Tl₂Si₄O₉ [P6₃/m] was studied in r2SCAN meta-GGA, where its unit-cell volume equals 375.0 Å³, its number of atoms in the cell equals 30 and its volume per atom equals 12.50 Å³.

Within r2SCAN meta-GGA, Ba₂PbWO₆ [C2/m] is found to have a conventional cell volume of 323.0 Å³ and a number of atoms in the cell of 20.

Within PET-OMat-S (machine-learned potential), Co₂PdNi₅ [R3m] is found to have a unit cell volume (hexagonal axes) of 275.5 Å³, a number of atoms in the cell of 24 and a volume per atom of 11.48 Å³.

Ru-1212 (Ru-1212) [P4/mbm] was studied in r2SCAN meta-GGA, where its unit-cell volume (Z = 2) equals 339.1 Å³ and its volume per atom equals 12.11 Å³.

NpS₂Br₂ [C2/m] was studied in r2SCAN+rVV10, where its volume of the conventional unit cell (Z = 4) equals 587.4 Å³.

Se (selenium) [Cmme] was studied in HSE06+D3, where its cell volume V equals 251.2 Å³ and its number of atoms in the cell equals 8.

UNCl (uranium nitride chloride) [P4/nmm] was studied in vdW-DF2, where its conventional cell volume (6 atoms) equals 118.4 Å³.

Within DFT-LDA, ordered NiGa₀.₂₅Al₀.₇₅ [P4/mmm] is found to have a unit cell volume (8 atoms) of 91.45 Å³ and a volume per atom of 11.43 Å³.

Within PET-OMat-S (machine-learned potential), Ni3PtTiSi3 [Cmm2] is found to have a unit cell volume (Z = 2) of 204.9 Å³.

Within PET-OMat-S (machine-learned potential), Heusler VCo₂Ga is found to have a unit-cell volume (Z = 4) of 191.4 Å³.

Within PET-MAD-S 1.6 (machine-learned potential), Cu₂GaBS₄ [Ama2] is found to have a unit cell volume of 523.2 Å³ and a number of atoms in the cell of 32.

ThCl4 [I41/a] was studied in HSE06 hybrid DFT, where its unit cell volume (Z = 4) equals 554.9 Å³.

Within r2SCAN+rVV10, WFe₂ [Fd3̄m] is found to have a volume of the conventional unit cell (Z = 8) of 303.7 Å³ and a volume per atom of 12.65 Å³.

B2 cesium auride was studied in DFT (PBEsol), where its unit-cell volume (Z = 1) equals 72.58 Å³.

Within DFT (PBE), Al₂B₃N₃P₂ [Cm] is found to have a unit-cell volume of 204.2 Å³, a number of atoms in the cell of 20 and a volume per atom of 10.21 Å³.

Within HSE06 hybrid DFT, Cd₃Se₂S [Cc] is found to have a unit cell volume of 665.5 Å³ and a number of formula units Z of 4.

TiVGe₄ [F222] was studied in DFT (PBEsol), where its volume of the unit cell equals 356.4 Å³ and its number of formula units Z equals 4.

Within DFT (PBE), BaIr₂P₂ [I4/mmm] is found to have a volume of the conventional unit cell (Z = 2) of 201.9 Å³.

Within DFT-LDA, orthorhombic tin selenide [Pnma] is found to have a unit-cell volume of 205.2 Å³, a number of formula units Z of 4 and a volume per atom of 25.65 Å³.

Hf4RhAu [P4/mmm] was studied in HSE06 hybrid DFT, where its cell volume V equals 117.9 Å³, its number of formula units Z equals 1 and its volume per atom equals 19.65 Å³.

TiO(OH)₂ (metatitanic acid) [Amm2] was studied in r2SCAN+rVV10, where its cell volume V (Z = 2) equals 103.0 Å³.

Within r2SCAN+rVV10, InF₃ (indium fluoride) [R3̄c] is found to have a cell volume V (hexagonal axes) of 335.0 Å³ and a number of atoms in the cell of 24.

Within AM05, La₂BiAlO₆ [R3̄] is found to have a cell volume (hexagonal axes) of 415.4 Å³, a number of atoms in the cell of 30 and a volume per atom of 13.85 Å³.

K₂TbDySe₄ [P2/m] was studied in r2SCAN+rVV10, where its cell volume equals 228.1 Å³ and its number of formula units Z equals 1.

ordered AuIn₀.₅Al₀.₅SSe [C2] was studied in PET-OMat-S (machine-learned potential), where its unit cell volume equals 417.4 Å³ and its number of atoms in the cell equals 16.

Hf₈O₁₃Se₃ [P1] was studied in r2SCAN meta-GGA, where its unit cell volume equals 317.8 Å³ and its number of atoms in the cell equals 24.

CaScLiS3 [C2/m] was studied in DFT (PBEsol), where its cell volume V (Z = 4) equals 450.8 Å³.

Within DFT (PBE), Cd₃B₂Si₃C₂ [P6̄m2] is found to have a unit-cell volume of 148.2 Å³, a number of atoms in the cell of 10 and a volume per atom of 14.82 Å³.

LaAuBi₂ [P4/nmm] was studied in r2SCAN meta-GGA, where its unit cell volume equals 225.2 Å³ and its number of formula units Z equals 2.

Gd₄Ru₃Pd [Im3̄m] was studied in r2SCAN meta-GGA, where its unit cell volume (16 atoms) equals 325.6 Å³ and its volume per atom equals 20.35 Å³.

Within r2SCAN+rVV10, Li₂NdCuOTeS [Pmmn] is found to have a unit cell volume (14 atoms) of 248.1 Å³.

BeZn5S4Te2 [P3m1] was studied in PET-MAD-S 1.6 (machine-learned potential), where its unit cell volume equals 257.9 Å³ and its number of formula units Z equals 1.